First-principles data

r²SCAN gives rhombohedral Mn4YSe8 (R-3m) a zz component of the Y electric-field-gradient tensor in its principal axis system of -3.99 ×10²¹ V/m² and an yttrium electric field gradient (EFG) asymmetry parameter of 0.00.
r2SCAN+rVV10 gives monoclinic Rb$_3$LiPa$_2$S$_6$ (C2/m, no. 12) a zz component of the Li electric-field-gradient tensor in its principal axis system of 0.036 ×10²¹ V/m², a lithium electric field gradient (EFG) asymmetry parameter of 0.41, an absolute value of the nuclear quadrupole coupling constant of lithium of 0.035 MHz and a position of the highest-frequency peak in the lithium NQR spectrum of 0.018 MHz.
r²SCAN gives Ti2NbFe (P4/mmm) a zz component of the Ti electric-field-gradient tensor in its principal axis system of 0.68 ×10²¹ V/m², a titanium electric field gradient (EFG) asymmetry parameter of 0.00, an absolute value of the nuclear quadrupole coupling constant of titanium of 4.08 MHz, a position of the highest-frequency peak in the titanium NQR spectrum of 0.874 MHz, a zz component of the Nb electric-field-gradient tensor in its principal axis system of -1.27 ×10²¹ V/m² and a niobium electric field gradient (EFG) asymmetry parameter of 0.00.
r²SCAN predicts that orthorhombic La$_2$Pd (Pnma, no. 62) has a zz component of the Pd electric-field-gradient tensor in its principal axis system of 8.06 ×10²¹ V/m², a palladium electric field gradient (EFG) asymmetry parameter of 0.46, an absolute value of the nuclear quadrupole coupling constant of palladium of 129 MHz and a position of the highest-frequency peak in the palladium NQR spectrum of 37.1 MHz.
r²SCAN gives Ba3CrN3 (Cmcm) a zz component of the Cr electric-field-gradient tensor in its principal axis system of 10.0 ×10²¹ V/m², a chromium electric field gradient (EFG) asymmetry parameter of 0.39, an absolute value of the nuclear quadrupole coupling constant of chromium of 36.4 MHz and a position of the highest-frequency peak in the chromium NQR spectrum of 18.7 MHz.
r²SCAN predicts that tetragonal Hf$_2$TiPd (P4/mmm, no. 123) has a zz component of the Hf electric-field-gradient tensor in its principal axis system of 3.09 ×10²¹ V/m², a hafnium electric field gradient (EFG) asymmetry parameter of 0.00, an absolute value of the nuclear quadrupole coupling constant of hafnium of 252 MHz, a position of the highest-frequency peak in the hafnium NQR spectrum of 54.0 MHz, a zz component of the Ti electric-field-gradient tensor in its principal axis system of 4.58 ×10²¹ V/m² and a titanium electric field gradient (EFG) asymmetry parameter of 0.00.
r²SCAN predicts that monoclinic Sc$_4$N$_2$S$_3$ (C2/m, no. 12) has a zz component of the N electric-field-gradient tensor in its principal axis system of -1.70 ×10²¹ V/m², a nitrogen electric field gradient (EFG) asymmetry parameter of 0.16, an absolute value of the nuclear quadrupole coupling constant of nitrogen of 0.840 MHz and a position of the highest-frequency peak in the nitrogen NQR spectrum of 0.663 MHz.
r²SCAN gives filled skutterudite Co$_4$SnSb$_{12}$ a zz component of the Co electric-field-gradient tensor in its principal axis system of -1.67 ×10²¹ V/m², a cobalt electric field gradient (EFG) asymmetry parameter of 0.00, an absolute value of the nuclear quadrupole coupling constant of cobalt of 17.0 MHz, a position of the highest-frequency peak in the cobalt NQR spectrum of 3.64 MHz, a zz component of the Sn electric-field-gradient tensor in its principal axis system of 0.00 ×10²¹ V/m² and a zz component of the Sb electric-field-gradient tensor in its principal axis system of -17.9 ×10²¹ V/m².
r²SCAN gives cubic K$_2$MgHgF$_6$ (Fm-3m, no. 225) a zz component of the K electric-field-gradient tensor in its principal axis system of 0.00 ×10²¹ V/m², a zz component of the Mg electric-field-gradient tensor in its principal axis system of 0.00 ×10²¹ V/m², a zz component of the Hg electric-field-gradient tensor in its principal axis system of 0.00 ×10²¹ V/m², a zz component of the F electric-field-gradient tensor in its principal axis system of 7.30 ×10²¹ V/m² and a fluorine electric field gradient (EFG) asymmetry parameter of 0.00.
r²SCAN gives orthorhombic BaCa$_2$PtO$_5$ (Immm, no. 71) a zz component of the Ba electric-field-gradient tensor in its principal axis system of 13.6 ×10²¹ V/m², a barium electric field gradient (EFG) asymmetry parameter of 0.14, an absolute value of the nuclear quadrupole coupling constant of barium of 77.4 MHz, a position of the highest-frequency peak in the barium NQR spectrum of 38.8 MHz, a zz component of the Ca electric-field-gradient tensor in its principal axis system of -2.14 ×10²¹ V/m² and a calcium electric field gradient (EFG) asymmetry parameter of 0.66.
r²SCAN gives cubic RaSrZrSnO$_6$ (F-43m, no. 216) a zz component of the Ra electric-field-gradient tensor in its principal axis system of 0.00 ×10²¹ V/m², a zz component of the Sr electric-field-gradient tensor in its principal axis system of 0.00 ×10²¹ V/m², a zz component of the Zr electric-field-gradient tensor in its principal axis system of 0.00 ×10²¹ V/m², a zz component of the Sn electric-field-gradient tensor in its principal axis system of 0.00 ×10²¹ V/m², a zz component of the O electric-field-gradient tensor in its principal axis system of 4.66 ×10²¹ V/m² and an oxygen electric field gradient (EFG) asymmetry parameter of 0.51.
r²SCAN gives hexagonal Ca$_2$CuZn$_2$As$_3$ (P6$_3$/mmc, no. 194) a zz component of the Ca electric-field-gradient tensor in its principal axis system of -0.163 ×10²¹ V/m², a calcium electric field gradient (EFG) asymmetry parameter of 0.00, an absolute value of the nuclear quadrupole coupling constant of calcium of 0.161 MHz, a position of the highest-frequency peak in the calcium NQR spectrum of 0.034 MHz, a zz component of the Cu electric-field-gradient tensor in its principal axis system of 9.42 ×10²¹ V/m² and a copper electric field gradient (EFG) asymmetry parameter of 0.00.
r²SCAN gives Y2MgCo (P4/mmm) a zz component of the Co electric-field-gradient tensor in its principal axis system of 1.02 ×10²¹ V/m², a cobalt electric field gradient (EFG) asymmetry parameter of 0.00, an absolute value of the nuclear quadrupole coupling constant of cobalt of 10.3 MHz and a position of the highest-frequency peak in the cobalt NQR spectrum of 2.21 MHz.
r²SCAN predicts that hexagonal CsEuO$_2$ (P6$_3$/mmc, no. 194) has a zz component of the Cs electric-field-gradient tensor in its principal axis system of -22.8 ×10²¹ V/m², a cesium electric field gradient (EFG) asymmetry parameter of 0.00, an absolute value of the nuclear quadrupole coupling constant of cesium of 1.89 MHz, a position of the highest-frequency peak in the cesium NQR spectrum of 0.406 MHz, a zz component of the O electric-field-gradient tensor in its principal axis system of 1.37 ×10²¹ V/m² and an oxygen electric field gradient (EFG) asymmetry parameter of 0.00.
r2SCAN+rVV10 gives monoclinic La$_6$Ge$_2$AsS$_3$ (C2/m, no. 12) a zz component of the Ge electric-field-gradient tensor in its principal axis system of 0.81 ×10²¹ V/m², a germanium electric field gradient (EFG) asymmetry parameter of 0.31, an absolute value of the nuclear quadrupole coupling constant of germanium of 3.82 MHz, a position of the highest-frequency peak in the germanium NQR spectrum of 0.632 MHz, a zz component of the As electric-field-gradient tensor in its principal axis system of 1.86 ×10²¹ V/m² and an arsenic electric field gradient (EFG) asymmetry parameter of 0.52.
r2SCAN+rVV10 gives monoclinic Pb$_4$O$_2$SCl$_2$ (C2/m, no. 12) a zz component of the O electric-field-gradient tensor in its principal axis system of 1.55 ×10²¹ V/m², an oxygen electric field gradient (EFG) asymmetry parameter of 0.49, an absolute value of the nuclear quadrupole coupling constant of oxygen of 0.960 MHz, a position of the highest-frequency peak in the oxygen NQR spectrum of 0.276 MHz, a zz component of the S electric-field-gradient tensor in its principal axis system of -6.00 ×10²¹ V/m² and a sulfur electric field gradient (EFG) asymmetry parameter of 0.19.